ordered GaTe0.25Se0.75 (P6_3mc), +1% [1-100] uniaxial strain by rev-vdW-DF2 => lattice parameter a 3.903 Å, c-axis length 32.32 Å, ρ_calc 5.042 g/cm³, nearest-neighbor distance averaged over all atoms 2.495 Å, min. Te–1NN distance 2.631 Å, longest Te bond length in the first coordination shell 2.635 Å
I4/mmm Rb2HgO2(110) on Fd-3m Si(110) by r²SCAN+rVV10 => work of separation W_sep 1.88 J/m^2, minimum interfacial distance 1.60 Å, interface dipole -2.57 eV
cobalt niobium oxide (CoNbO4) (C2/m), vacant O site (VO), site multiplicity 4, Wyckoff letter i, coordinates 0.26, 0, 0.64 by r²SCAN with HSE06 band edges (remark: further charges may be stable) => E(+/0) - E_VBM 2.29 eV, E_CBM - E(+/0) 1.07 eV
YFe4Sn6 intermetallic (I-42m) by r²SCAN+SOC => orbital moment per Y atom (M ∥ c) -0.001 Bohr magnetons, Y orbital moment for magnetization along the a axis 0.003 Bohr magnetons